Simulation summary

KMgAl3N4 [P-1] was studied in HSE06, where its magnetic moment equals 0.00 μB per formula unit. Within r2SCAN, ScFe2Si2 [I4/mmm] is found to have a magnetic moment of 4.86 μB per formula unit. Within r2SCAN+U+rVV10, ZrV2O6 [P21/c] is found to have a magnetic moment of 2.00 μB per formula unit. Hg5Sr [P6/mmm] was studied in r2SCAN, where its magnetic moment equals 0.00 μB per formula unit. La2RuBiO6 [R3] was studied in HSE06 (remark: another spin order may be lower), where its magnetic moment equals 1.0 μB per formula unit. LiGdAg2Ir2S6O24 [Cc] was studied in r2SCAN (remark: the magnetic order is undecided), where its magnetic moment equals 7.00 μB per formula unit. AlCr4Te8 [F-43m] was studied in r2SCAN, where its magnetic moment equals 11.31 μB per formula unit. Fe5Si [C2/m] was studied in r2SCAN, where its magnetic moment equals 12.47 μB per formula unit. Within N12-SX, BiInVF6 [P3] (remark: another spin order may be lower) is found to have a magnetic moment of 3.00 μB per formula unit. GaLuCs2O4 [P1] was studied in r2SCAN, where its magnetic moment equals 0.00 μB per formula unit. Bi3LuSr3 [R3c] was studied in r2SCAN+rVV10, where its magnetic moment equals 0.00 μB per formula unit. Within MVS, PdCo5 [P-3m1] is found to have a magnetic moment of 9.67 μB per formula unit. Ga4NiCo3Ge4 [I-42m] was studied in PBEsol (remark: not the ground state), where its magnetic moment equals 1.31 μB per formula unit. Within r2SCAN+rVV10, Al2PbS4 [Cccm] is found to have a magnetic moment of 0.00 μB per formula unit. Ba2V2Se2OF2 [I4/mmm] was studied in r2SCAN+D3(BJ) (remark: not the ground state), where its magnetic moment equals 6.00 μB per formula unit. Mn5SrP3 [Cmcm] was studied in r2SCAN, where its magnetic moment equals 0.00 μB per formula unit. ZnSrAsF [P4/nmm] was studied in HSE06, where its magnetic moment equals 0.00 μB per formula unit. CoAgP [P4/nmm] was studied in PBEsol, where its magnetic moment equals 0.46 μB per formula unit. Co8PoO32S7 [Cmm2] was studied in r2SCAN+U, where its magnetic moment equals 0.00 μB per formula unit. Ga2LiKSb2 [P3m1] was studied in r2SCAN+rVV10, where its magnetic moment equals 0.00 μB per formula unit. pyrochroite H2MnO2 [P-3m1] was studied in SCAN (remark: not the ground state), where its magnetic moment equals 5.0 μB per formula unit. Within r2SCAN+rVV10, Rh2CoSe4 [Fd-3m] is found to have a magnetic moment of 0.00 μB per formula unit. SnTiZr [P4/nmm] was studied in r2SCAN, where its magnetic moment equals 1.05 μB per formula unit. Pd4NiO5 [Ama2] was studied in r2SCAN+U, where its magnetic moment equals 0.00 μB per formula unit. Within r2SCAN, Fe2HfP2 [P-3m1] is found to have a magnetic moment of 0.00 μB per formula unit. Within r2SCAN, SnAl2Ti5 [I4/mmm] (remark: the magnetic order is undecided) is found to have a magnetic moment of 0.00 μB per formula unit. Within r2SCAN+U, CrLaO3 [R-3c] is found to have a magnetic moment of 0.00 μB per formula unit. Within r2SCAN, PdLi2Si2 [R-3m] is found to have a magnetic moment of 0.00 μB per formula unit. HoY2O4I [P4/mmm] was studied in r2SCAN (remark: another spin order may be lower), where its magnetic moment equals 4.0 μB per formula unit. OsYNaH6 [F-43m] was studied in r2SCAN, where its magnetic moment equals 0.00 μB per formula unit. PtCo3N [P3m1] was studied in r2SCAN (remark: the magnetic order is undecided), where its magnetic moment equals 0.00 μB per formula unit. Within r2SCAN, CoCr3 [Immm] (remark: another spin order may be lower) is found to have a magnetic moment of 2.31 μB per formula unit.